DFT results

Calculations on Ni4Rh3Cu in I4/mmm with r2SCAN meta-GGA yield a volume-normalized absorption cross section of a small nanosphere in water (400–700 nm) of 11 μm²/μm³ and a volume-normalized absorption cross section of a small nanosphere in water (700–1350 nm) of 2.5 μm²/μm³.
With r2SCAN+U shifted to the HSE06 gap, we obtain for monoclinic RbVP$_2$O$_7$ in P2$_1$/c a long-wavelength index of refraction of 1.65, a high-frequency dielectric constant ε$_∞$ of 2.72, an index of refraction at 589 nm of 1.67, a long-wavelength refractive-index anisotropy of 0.049, a birefringence (λ = 589 nm) of 0.057 and an Abbe value of 37.
Calculations on osbornite (TiN) with r2SCAN meta-GGA yield a compression modulus of 298 GPa. As measured, it has a bulk modulus of 318 GPa (rock-salt).
Calculations on Ge$_{\mathrm{As}}$ in orpiment (As$_2$S$_3$) in P2$_1$/c with r2SCAN+rVV10, against HSE06's band edges yield a donor energy level below the bottom of the conduction band of 1.62 eV, a dopant acceptor ionisation energy from the valence-band edge of 1.16 eV and a deepest defect energy level (above the VBM or below the CBM, whichever is closer) of 1.16 eV.